Simulation summary

Q: What does HSE06 give for NaBi3O3SICl (Pmma)?
A: The calculated band gap is 0.00 eV.

Q: What does r2SCAN+rVV10 give for CuCdCl4·4H2O (P-1)?
A: The bulk over shear modulus is 2.38, the longitudinal sound speed is 3.89 km/s, the transverse sound speed is 2.02 km/s, the mean sound speed is 2.26 km/s, the Debye temperature is 292 K and the minimum lattice thermal conductivity is 0.83 W/(m K).